{"formula": "α-alumina", "case": "(Cu_i + Ga_Al) complex", "xc": "HSE06", "remark": "the host may rearrange around Ga_Al–Cu_i(-1)", "transition level above valence band (+1/-1) [eV]": 6.43, "transition level below conduction band (+1/-1) [eV]": 1.68}